DFT results

| Crystal | Space group | Case | Method | Remark | Result |
|---|---|---|---|---|---|
| rhombohedral Mg$_{2}$TaMoO$_{6}$ | R3 | - | r²SCAN+U | - | mean phonon frequency ⟨ω⟩ for Mg atoms 318 cm-1; mean phonon frequency ⟨ω⟩ for Ta atoms 178 cm-1; mean phonon frequency ⟨ω⟩ for Mo atoms 232 cm-1; mean phonon frequency ⟨ω⟩ for O atoms 452 cm-1 |
| Ti$_{3}$Co/a-ZrO$_{2}$ interface | - | - | r²SCAN | a learned potential made the glass | metal work function after separation from the dielectric 3.632 eV; work of adhesion W$_{ad}$ for rigid separation 4.132 J/m2 |
| orthorhombic Rh$_{4}$CuAl$_{3}$ | Pmmm | - | r²SCAN | - | average volume per atom 13.1 Å3/atom |
| monoclinic Sr$_{8}$Sn$_{2}$Ge | C2/m | 119Sn Mössbauer effect | r²SCAN | - | isomer shift at Sn nuclei (CaSnO$_{3}$ or SnO$_{2}$ standard) 1.88 mm/s |
| hexagonal Sc$_{3}$RhPd$_{2}$Ga$_{3}$ | P$\bar{6}$2m | - | r²SCAN | - | near-Fermi-level density of states (DOS, window half-width ≈ 0.2 eV) 0.603 states/eV per atom |
| monoclinic SrMnGe$_{2}$S$_{6}$ | C2/c | - | r²SCAN+rVV10 | - | V$_{zz}$(Sr) 2.47 ×10²¹ V/m²; asymmetry parameter η of the Sr EFG tensor 0.52; modulus of the strontium nuclear quadrupole coupling e²Qq/h 18.2 MHz; highest nuclear quadrupole resonance frequency of strontium 2.97 MHz; V$_{zz}$(Mn) -8.19 ×10²¹ V/m²; asymmetry parameter η of the Mn EFG tensor 0.02 |
| rhombohedral Na$_{3}$Dy$_{3}$PaS$_{8}$ | R$\bar{3}$m | - | HSE | 4f levels left out | computed smallest direct gap 1.72 eV |
| monoclinic C$_{4}$H$_{14}$Br$_{2}$N$_{2}$NiO$_{6}$ | P2$_{1}$/c | - | r²SCAN+U+rVV10 | - | elastic constant C$_{11}$ 75.5 GPa; elastic constant C$_{12}$ 15.3 GPa; elastic constant C$_{13}$ 14.8 GPa; elastic constant C$_{22}$ 33.0 GPa; elastic constant C$_{23}$ 19.7 GPa; elastic constant C$_{33}$ 45.8 GPa |
| wolframite-type magnesium tungsten oxide | P2/c | tungsten 4f core state, reference: tungsten, in space group 229 | r²SCAN | - | VBM-referenced binding energy (BE) 32.92 eV; binding energy shift ΔE$_{B}$ 1.52 eV; initial-state contribution to the core-level shift -0.14 eV; screening contribution to the core-level shift 1.66 eV |
| cubic Co$_{7}$Al | Fm$\bar{3}$m | - | MEAM (force field) | - | frequency of the lowest Γ-point optical mode (negative values denote imaginary frequencies) -44.91 cm-1 |
| D022-ScAl3 | I4/mmm | - | r²SCAN | - | color coordinate L* 77; a* (CIELAB colour) -4; CIELAB yellow-blue coordinate b* -7; C* value in CIELAB color space 8 |
| rhombohedral Ti$_{5}$Ag$_{2}$C$_{3}$ | R$\bar{3}$m | - | GGA-PBEsol | - | density 6.27 g/cm3; energy above the convex hull of competing phases 33 meV per atom; density of states at the Fermi energy 0.75 per eV per atom |